Computed values

Calculations on ferroelectric LiTaO3 (R3c) with MACE-MPA-0 (machine-learned potential) yield a unit-cell volume (hexagonal axes) of 326.0 Å³ and a number of formula units Z of 6.
With r2SCAN+rVV10, we obtain for Ag1 Ga1 Mg2 S4 (I-42m) a unit-cell volume of 349.0 Å³ and a number of atoms in the cell of 16.
With PBEsol, we obtain for Co1 Cu3 Mg4 (P4/mmm) a unit-cell volume (Z = 1) of 117.3 Å³.
Calculations on Mg2 Ra1 Se3 (Immm) with r²SCAN yield a unit-cell volume (Z = 2) of 327.6 Å³ and a volume per atom of 27.30 Å³.